| formula | space group | method | N_v*K* (holes, G_0W_0) | G₀W₀ quasiparticle hole mass in the direction of smallest mass [m0] | maximum directional hole effective mass (G₀W₀) [m0] | assured hole Fermi-surface complexity factor N_v*K* at the G₀W₀ level | assured DOS mass m_d* for holes from G₀W₀ [m0] |
|---|---|---|---|---|---|---|---|
| SnGa2MgN4 | I-42m, no. 121 | G0W0@r²SCAN | 2.6 | 1.03 | 1.08 | 2.6 | 2.01 |